First-principles data

Task: estimate the GGA-PBEsol result for Cs$_5$CuAs$_2$ (R$\bar{3}$m).
Answer: unit-cell volume (hexagonal axes, 24 atoms) 893.7 Å³

Task: estimate the AM05 result for Lu2Y2GaN5 (R-3m).
Answer: conventional cell volume (hexagonal axes) 384.9 Å³, number of atoms in the cell 30 and volume per atom 12.83 Å³

Task: estimate the r2SCAN+rVV10 result for 1T-CrTe$_2$.
Answer: unit-cell volume (Z = 1) 77.97 Å³

Q: What does LDA give for NaCl-type YS?
A: The conventional cell volume (Z = 4) is 159.0 Å³ and the volume per atom is 19.87 Å³.